Computed values

A Li-for-Mg substitution (Li_Mg) in Sn2MgO3 (space group Pnma) was studied in DFT-HSE06, where its charge-state transition level (0/-1) referenced to the VBM equals 0.04 eV and its charge-state transition level (0/-1) under the CBM equals 1.59 eV.